Computed values

compound  symmetry  functional  ωLO,max [cm⁻¹]
MnTi2GeO6  R3  r2SCAN+U and HSE06  736
Ba12Cl5F19  P-62m  r²SCAN  350
Tl4SiS4  Cc  r2SCAN and r2SCAN+rVV10  523
Ge2O3(SO4)  Pmn21  r2SCAN and r2SCAN+rVV10  1437
Cs2Pt  P63/mmc  r²SCAN  86
thallium(I) hexafluoroarsenate  R-3  r²SCAN  719
Sc2TiO5  Cmc21  r²SCAN  857
La4Ge3S12  R3c  r²SCAN  422
BaSrMgAsP  Cmc2_1  r2SCAN and r2SCAN+rVV10  315
calcium vanadium oxide CaV4O10  Pmm2  r2SCAN+U and HSE06  1096
silver chromium disulfide  R3m  r2SCAN and PBEsol+U  390
CuMoO4-III  P-1  PBEsol+U  924